Calculated properties

Calculations on C₃H₆BiN₉O (P2₁/c, #14) with r²SCAN+rVV10 yield a bulk-to-shear modulus ratio of 2.07, a compressional wave velocity of 3.39 km/s, a shear-wave speed cs of 1.84 km/s, a Debye-averaged speed of sound of 2.05 km/s, a Debye temp. of 273 K and a κph,min of 0.79 W/m-K.
With r²SCAN with HSE06 band edges, we obtain for a C dopant on an O site (CO) in KBePO₄ (Pna2₁, #33) (site 4a at 0.01 0.59 0.01, in the growth that favours it most) a formation energy at the VBM for charge state +2 of -1.00 eV, a formation energy at the VBM for charge state +1 of 0.61 eV, a formation energy at the VBM for charge state 0 of 4.60 eV, a formation energy at the VBM for charge state -1 of 8.87 eV and a formation energy at the VBM for charge state -2 of 14.95 eV.
Calculations on Li₂BaSn₂Te₄ (R3̄m, #166) with HSE06 yield a calculated direct gap Eg^dir of 1.70 eV and a calculated fundamental gap including spin–orbit effects of 1.51 eV.
Calculations on V₅Ru₂Ir (I4/mmm, #139) with r2SCAN yield a ρλ figure of merit along the worst transport axis of 11.8 ×10⁻¹⁶ Ω m² and a transport spin polarisation of 19 %.
With r²SCAN+rVV10, we obtain for Cs2Sr2SbP (P4mm) a ⟨V_Bader⟩(Cs) of 44.9 Å3, a ⟨V_Bader⟩(Sr) of 22.5 Å3, a ⟨V_Bader⟩(Sb) of 64.5 Å3 and a ⟨V_Bader⟩(P) of 54.1 Å3.
Calculations on Cu₅FeS₄ (Pm, #6) with r2SCAN yield a Cu 3d partial density of states at the Fermi level per eV per Cu atom of 0.024, a Fe 3d partial density of states at the Fermi level per eV per Fe atom of 0.57 and a S 3p partial density of states at the Fermi level per eV per S atom of 0.033.
Calculations on a neutral vacancy on the Pt sublattice (VPt) (site 3 of 5) in Pt₁₂Pd₃Ga (P4/mmm, #123) (32-atom cell) with PBEsol yield a DOS within ~0.4 eV of EF of 1.242 states/eV per atom.
With HSE06 + SOC, we obtain for holes in orthorhombic Ga2Se3 (Imm2) a peak relaxation-time-normalized power factor at 300 K of 11 ×10¹⁰ W/(m K² s), a peak relaxation-time-normalized power factor at 600 K of 24 ×10¹⁰ W/(m K² s) and a peak relaxation-time-normalized power factor at 900 K of 35 ×10¹⁰ W/(m K² s).
Calculations on Cu₅Sc₅O₁₃ (P1, #1) with PBEsol+U (remark: signs depend on the cell's orientation) yield a piezoelectric charge constant (d11) of -3.1 pC/N, a piezoelectric charge constant (d12) of 4.5 pC/N, a piezoelectric charge constant (d13) of 4.7 pC/N, a piezoelectric charge constant (d14) of -2.0 pC/N, a piezoelectric charge constant (d15) of 4.8 pC/N and a piezoelectric charge constant (d16) of -7.6 pC/N.
Calculations on CrRh₆Ga (P4/mmm, #123) with r2SCAN yield an EFG Vzz (Cr) of -1.02 ×10²¹ V/m², an EFG asymmetry parameter η at the Cr site of 0.00, an absolute value of the nuclear quadrupole coupling constant of chromium of 3.69 MHz, a highest Cr NQR frequency of 1.85 MHz, an EFG Vzz (Ga) of 0.57 ×10²¹ V/m² and an EFG asymmetry parameter η at the Ga site of 0.00.
With r2SCAN, we obtain for Al₄GeO₈ (C2/m, #12) a density of 3.99 g/cm^3, a ΔE vs. competing phases of 16 meV/atom and a cohesive energy of the solid of 6.11 eV/atom. Measurements on Al4GeO8 (phase not stated) find a density of 3.63 g/cm³.
Calculations on TiTa₅Nb₄ (P4/mmm, #123) with r2SCAN yield a ρλ figure of merit along the worst transport axis of 13.5 ×10⁻¹⁶ Ω m².